Crystal, Space group, Method, Result
LiIn3, Pm-3m, DFT (PBE), conventional cell volume 96.34 Å³; number of atoms in the cell 4
Ti2MnPt2CuAl2, P-4m2, r2SCAN meta-GGA, unit cell volume 111.7 Å³; number of atoms in the cell 8; volume per atom 13.96 Å³
Zr3Ti3Sn2Ge, P-62m, HSE06 hybrid DFT, unit cell volume (Z = 1) 177.8 Å³
Sr9Sn3O2, P4/mmm, r2SCAN+rVV10, unit cell volume 417.5 Å³; number of formula units Z 1
ordered In0.5Ga0.5P0.5As0.5, Pmm2, r2SCAN meta-GGA, unit-cell volume 96.68 Å³; number of atoms in the cell 4; volume per atom 24.17 Å³
Tm5Pd2In4, Pbam, r2SCAN meta-GGA, cell volume V (Z = 2) 511.5 Å³; volume per atom 23.25 Å³
SnPb3S4, Cmmm, SevenNet-l3i5 (machine-learned potential), unit cell volume (Z = 2) 425.1 Å³
ordered LaAs0.8Sb0.2, R-3m, r2SCAN meta-GGA, conventional cell volume (hexagonal axes) 923.6 Å³; number of atoms in the cell 30
NaCl, -, DFT (PBE), unit-cell volume 184.8 Å³; number of atoms in the cell 8
Tutton salt Cs2Ni(SO4)2·6H2O, -, r2SCAN+U, unit cell volume 715.5 Å³; number of atoms in the cell 62; volume per atom 11.54 Å³
galena (PbS), Fm-3m, DFT (PBE), unit cell volume (8 atoms) 217.2 Å³
CrGeON, Pmc21, r2SCAN meta-GGA, unit cell volume 95.68 Å³; number of formula units Z 2; volume per atom 11.96 Å³
Er2CoGa3, P63/mmc, DFT (PBE), unit-cell volume (Z = 4) 455.0 Å³; volume per atom 18.96 Å³
Sr3Ga3NbSi2O14, P321, r2SCAN meta-GGA, volume of the unit cell 303.1 Å³; number of atoms in the cell 23
anatase TiO2, I41/amd, DFT (PBEsol), unit-cell volume 136.5 Å³; number of formula units Z 4; volume per atom 11.38 Å³
LaBiAl2O6, R32, DFT (PBE), cell volume V (hexagonal axes) 333.4 Å³; number of formula units Z 3; volume per atom 11.11 Å³
CaLaAlO4, I4mm, r2SCAN meta-GGA, unit-cell volume 169.1 Å³; number of formula units Z 2; volume per atom 12.08 Å³
ZrSi5N8, R-3m, MACE-MPA-0 (machine-learned potential), unit cell volume (hexagonal axes) 395.8 Å³; number of formula units Z 3; volume per atom 9.424 Å³
hexagonal GeSb2Te4, R-3m, DFT (PBEsol), "unit-cell volume (hexagonal axes, Z = 3) 619.6 Å³"
TiVN2, Fd-3m, r2SCAN meta-GGA, unit cell volume (64 atoms) 594.6 Å³
Cs2ZnSiS4, C2, r2SCAN meta-GGA, unit cell volume 492.5 Å³; number of atoms in the cell 16; volume per atom 30.78 Å³
Ag2BeSnS4, I-42m, r2SCAN meta-GGA, unit cell volume (16 atoms) 338.1 Å³
Pt2CuZn, Fm-3m, r2SCAN meta-GGA, cell volume (16 atoms) 219.2 Å³; volume per atom 13.70 Å³
BeCd3SeTe3, Cm, PET-OMAD-S+D3(BJ) (machine-learned potential), unit cell volume (Z = 2) 451.7 Å³